Calculated properties

DFT-PBEsol run on H-phase AlTi2C, (0001)-plane biaxial strain: -1% finished: resistivity ρ at 300 K = 11 micro-ohm cm; vs experimental value: unstrained AlTi2C (P63/mmc): resistivity 22.7 μΩ cm (ceramic)
DFT (r2SCAN) run on SnPbLi2 (I4/mmm) finished: resistivity ρ at 300 K = 10 micro-ohm cm
DFT (r2SCAN) run on Ti2GeN (P63/mmc) finished: resistivity ρ at 300 K = 20 micro-ohm cm
DFT-PBEsol run on VWSi4 (Cmmm) finished: resistivity ρ at 300 K = 13 micro-ohm cm